PBEsol run on Al₃As₂BSb₂ in Pmm2 finished: volume of the conventional unit cell (8 atoms) = 185.6 Å³
HSE06 run on AgAl₂Zr in P4/mmm finished: volume of the unit cell (4 atoms) = 70.81 Å³